DFT results

We ran AMSET (r2SCAN's bands fitted to HSE06's, with spin-orbit coupling) on β-B2O3 (space group Cmc21) (temperature: 300, bands: hse06, carriers: electrons, doping: 19) and found that its Seebeck coefficient with 10¹⁹ electrons per cm³ at 300 K by AMSET is -230 μV/K, its peak power factor with electrons at 300 K by AMSET is 5.7 μW/(cm K²), its peak power factor with electrons at 300 K by AMSET along the best axis is 7.1 μW/(cm K²), its ratio of the best axis's peak power factor with electrons at 300 K by AMSET to the worst axis's at that doping is 1.7 and its peak figure of merit with electrons at 300 K for an assumed lattice is 0.16.